Calculations on K$_2$Sn$_2$BiAs (space group Pmn2$_1$, no. 31) with HSE06 with spin-orbit coupling yield a Rashba coefficient of the conduction edge in HSE06 of 1.80 eV Å, a share of the conduction edge's spins on one axis in HSE06 of 77 %, an overall share of the conduction edge's spins on one axis in HSE06 of 76 %, a valley splitting of the valence edge in HSE06 of 0.000 meV and an excess of the least direct gap over the band gap with spin-orbit coupling in HSE06 of 0.01 eV.